Calculated properties

compound	symmetry	theory	result
hexagonal Ta4Co3	No. 191	EAM (force field)	cell volume V 105.2 Å³; number of formula units Z 1; volume per atom 15.03 Å³
orthorhombic KIO3	No. 31	PBEsol	conventional cell volume (10 atoms) 171.3 Å³
Na6MnCl8	Fm-3m	r2SCAN+U	unit cell volume (60 atoms) 1394 Å³
tetragonal Cs2Na2Mg4Sb3As	No. 107	HSE06	unit cell volume 799.2 Å³; number of atoms in the cell 24
CdAl4As4S	P1	r2SCAN	cell volume (Z = 1) 231.1 Å³; volume per atom 23.11 Å³
orthorhombic GeS	No. 62	rev-vdW-DF2	conventional cell volume (8 atoms) 167.2 Å³
tetragonal Ca2CuO2F2	No. 139	optB86b-vdW+U	cell volume V 176.9 Å³; number of atoms in the cell 14; volume per atom 12.63 Å³
K2Hf6N3S6	P-31m	r2SCAN	unit-cell volume (Z = 1) 317.4 Å³
wurtzite HgSe	No. 186	PBEsol	unit cell volume (Z = 2) 116.2 Å³
Sr3LaTa3O11(O2)	P1	r2SCAN	cell volume (Z = 1) 258.2 Å³
tetragonal FePt4Ni3	No. 139	r2SCAN	unit cell volume (16 atoms) 212.9 Å³
monoclinic Sr2Cr(CO3)F5	No. 14	r2SCAN+U	cell volume (Z = 4) 637.4 Å³; volume per atom 13.28 Å³